First-principles data

1. Mg₂Zn₃Se₄Te (space group R3m), -1.2% uniaxial strain along [1-100]: r²SCAN (remark: without LO-TO splitting) top optical phonon 340 cm⁻¹
2. Ba₂RuCuN (space group P4/mmm): r2SCAN+rVV10 permittivity at 633 nm (ε1) -2.9, permittivity at 633 nm (ε2) 12
3. TaCu (space group P4/mmm): HSE06 volume 15.0 Å³ per atom
4. Tl2AcSbTe4 (space group P2/m), 121Sb Mössbauer spectrum: r2SCAN+rVV10 isomer shift against InSb (Sb) -6.83 mm/s, quadrupole coupling (Sb) 1.48 mm/s, field gradient Vzz (Sb) -3.38 ×10²¹ V/m², field gradient's asymmetry (Sb) 0.70
5. Ca₂MnAs₂ (space group Ibam): r²SCAN mean Bader basin volume (Ca) 14.9 Å³, mean Bader basin volume (Mn) 14.0 Å³, mean Bader basin volume (As) 38.2 Å³
6. Pd₂Au₈Zn (space group C2/m): r²SCAN mean interband ε2 from 800 to 2500 nm 14
7. ordered TiGe₀.₅Si₀.₅ (space group Amm2): r²SCAN states at the Fermi level per eV per atom of its element (Ti 3d) 0.53, states at the Fermi level per eV per atom of its element (Ge 4s) 0.004, states at the Fermi level per eV per atom of its element (Ge 4p) 0.046, states at the Fermi level per eV per atom of its element (Si 3p) 0.057
8. polar orthorhombic ZrO₂, (0 1 0) facet, outermost layer O, subsurface Zr, O and O, from the bulk band edges: r²SCAN surface ionization energy 7.63 eV
9. gamma-ZrH (space group P42/mmc): r²SCAN field gradient Vzz (Zr) 6.99 ×10²¹ V/m², field gradient's asymmetry (Zr) 0.02, quadrupole coupling size (Zr) 29.7 MHz, highest NQR line (Zr) 8.92 MHz, field gradient Vzz (H) 0.09 ×10²¹ V/m², field gradient's asymmetry (H) 0.00
10. Li₂CN₂ (space group I4/mmm): an optimally tuned hybrid (PBE-based) calculated excess of the least direct gap over the band gap, by the optimally tuned hybrid 0.00 eV, tuned share of exact exchange at short range 40.4 %, spread of the Wannier function that it's tuned on 2.75 Å²
11. Li₃Sc₂NpS₆ (space group C2/m): r2SCAN shifted to the HSE06 gap refractive index at long wavelengths 2.54, electronic permittivity 6.44, refractive index at 589 nm 2.88, birefringence at long wavelengths 0.350, birefringence at 589 nm 0.654, onset of direct absorption at 1 per μm 1.70 eV
12. Ni₃Zn (space group C2/m): r²SCAN resistivity times mean free path along worst axis 9.07 ×10⁻¹⁶ Ω m², spin polarisation of current 44 %
13. LaPdIn4 (space group Cmcm): r²SCAN electrons per atom (filled shells, In 5s) 1.1, band centre from the Fermi level (filled shells, In 5s) -5.62 eV, electrons per atom (filled shells, In 5p) 2.0, band centre from the Fermi level (filled shells, In 5p) -3.02 eV
14. Ta₇Mo (space group Cmmm), -2.4% biaxial strain in the (010) plane, other dimensions held: PBEsol density of states within about 0.2 eV of the Fermi level 1.085 states/eV per atom, energy relative to the unstrained cell 31.25 meV/atom, mean in-plane stress, positive in tension -12.82 GPa
15. Fe₂Co₄AlZn (space group P4/nmm): SevenNet-l3i5 (machine-learned potential) lowest optical phonon at the zone centre (negative if imaginary) 86.30 cm⁻¹
16. Rb₃Nb₃O₆(BO₃)₂ (space group P31m): r2SCAN shifted to the HSE06 gap refractive index at 589 nm (across c) 2.04, refractive index at 589 nm (along c) 2.02
17. NiP (space group Cmc2₁): r²SCAN elastic constant (C44) 101 GPa, elastic constant (C55) 65.8 GPa, elastic constant (C66) 88.4 GPa
18. Mg₂CdSe₃ (space group Cc), N-for-Se substitution, site 4a at 0.37 0.26 0.63: r2SCAN+rVV10 with HSE06 band edges emission width at 300 K (electron capture at charge 0) 0.40 eV
19. LiHgPS4 (space group I-4), at 300 K: r²SCAN frequency below which heat is carried (50%) 20 cm-1, frequency below which heat is carried (90%) 113 cm-1
20. fergusonite LuNbO₄, Sn-for-Lu substitution: r2SCAN, against HSE06's band edges defect's donor level, below the conduction-band bottom 1.63 eV, defect's acceptor level, above the valence-band top 3.60 eV, defect's deepest level, from the nearer band edge 1.63 eV, peak of the defect's emission 2.63 eV, defect's classical barrier to capture 2.07 eV
21. Nd₂Zn₁₇ (space group R3̄m): r²SCAN unscreened plasma energy of free electrons 4.28 eV, least unscreened plasma energy over polarisations 4.20 eV, lowest plasmon 12.51 eV, sunlight absorbed by an opaque piece 36 %, daylight through a 10 nm film 13 %, width of hyperbolic range 0.00 eV
22. BaPtBi₂ (space group P4/nmm): r2SCAN+rVV10 net moment 0.00 μB per atom
23. Rb3ScCr2S6 (space group C2/m): r2SCAN shifted to the HSE06 gap onset of direct absorption at 1 per μm 2.84 eV, calculated onset above band gap 0.26 eV, onset of direct absorption at 10 per μm 2.97 eV, direct absorption at 589 nm 0.00 per μm, efficiency of an ideal solar cell 0.5 μm thick by direct absorption 6.0 %
24. LaPS₄ (space group I4₁/acd): r2SCAN+rVV10 volume 24.6 Å³ per atom